DFT results

r2SCAN+D3(BJ) run on TiPtTe4 [P-3m1] finished: unit-cell volume = 159.0 Å³, number of formula units Z = 1, volume per atom = 26.50 Å³